Computed values

compound  space group  method  result
intermetallic NiAu7  Fm-3m  EAM (force field)  volume of the conventional unit cell (Z = 4) 522.2 Å³
Ti3NbCN3  P4mm  GFN1-xTB (tight binding)  unit cell volume 70.17 Å³; number of formula units Z 1